Computed values

compound & space group & theory & result \\
\hline
VWCr$_{2}$ & Fm$\bar{3}$m & PBEsol & unit cell volume (16 atoms) 203.6 Å³ \\
Ta & Im-3m & PBEsol & conventional cell volume (2 atoms) 35.39 Å³ \\
ZrInGa2 & I-4m2, #119 & HSE06 & unit-cell volume (8 atoms) 151.5 Å³ \\
CaRh & Cmcm & r2SCAN & unit-cell volume (Z = 8) 328.3 Å³ \\
Y2IrNiZn & Imm2 & PET-OMat-S (machine-learned potential) & volume of the unit cell (Z = 2) 194.7 Å³ \\
TiP & Fm$\bar{3}$m & r2SCAN & unit-cell volume 123.8 Å³; number of formula units Z 4 \\
ordered YAs$_{0.8}$P$_{0.2}$ & I4/m & r2SCAN & unit cell volume 487.0 Å³; number of atoms in the cell 20; volume per atom 24.35 Å³ \\
SrMn3V4O12 & C2/m & PBE+U & unit cell volume (Z = 2) 434.4 Å³ \\
β-tin Si & - & PBEsol & volume of the unit cell 60.11 Å³; number of atoms in the cell 4 \\
K2ZnSnSe4 & I-42m & r²SCAN+rVV10 & volume of the unit cell 427.0 Å³; number of formula units Z 2 \\
B4NP2As & P3m1 & GFN1-xTB (tight binding) & unit cell volume 86.65 Å³; number of atoms in the cell 8; volume per atom 10.83 Å³ \\
perovskite PrRhO$_{3}$ & - & r²SCAN+rVV10 & cell volume (20 atoms) 245.0 Å³ \\
Fe$_{8}$Co & I4/mmm & MEAM (force field) & cell volume (Z = 2) 210.4 Å³ \\
InGaAs$_{2}$ & P3m1 & PBEsol & unit cell volume 101.8 Å³; number of formula units Z 1; volume per atom 25.44 Å³ \\
MoSi$_{3}$C$_{4}$ & Cm & PET-OMat-S (machine-learned potential) & unit cell volume (16 atoms) 178.2 Å³ \\
Ti$_{4}$MnCu & P4/mmm & PBEsol & unit cell volume 86.45 Å³; number of atoms in the cell 6 \\
ScTa$_{3}$O$_{6}$ & P6$_{3}$22 & r2SCAN & volume of the unit cell (Z = 2) 236.2 Å³ \\
Sc4In2O9 & Cm & SevenNet-0 (machine-learned potential) & cell volume V 356.9 Å³; number of atoms in the cell 30; volume per atom 11.90 Å³ \\
NbSiSeBr$_{7}$ & C2 & r²SCAN+rVV10 & unit-cell volume (Z = 4) 1227 Å³ \\
NaSr$_{5}$Ir$_{4}$O$_{18}$ & P1 & r2SCAN & volume of the unit cell 404.6 Å³; number of formula units Z 1; volume per atom 14.45 Å³ \\
CuSiP$_{2}$ & I$\bar{4}$2d & PET-OMAD-S (machine-learned potential) & unit-cell volume (Z = 4) 279.3 Å³ \\
Au & Fm$\bar{3}$m & PBE & cell volume (4 atoms) 72.76 Å³; volume per atom 18.19 Å³ \\
Mg$_{2}$Ag$_{4}$ZnGa$_{2}$ & C2/m & r2SCAN & volume of the unit cell 309.8 Å³; number of formula units Z 2 \\
Li5AgAs2 & P-4m2 & HSE06 & unit-cell volume 118.5 Å³; number of atoms in the cell 8 \\